{"formula": "MoBO3", "sg": "R-3c", "case": "(10-14) surface", "xc": "r2SCAN+U", "surface ionization energy [eV]": 5.6}
{"formula": "Zn5Te4S", "sg": "Imm2", "case": "(010) surface, ending in Te over Zn and ZnS, from the bulk band edges", "xc": "hybrid DFT (HSE06)", "surface ionization energy [eV]": 5.6}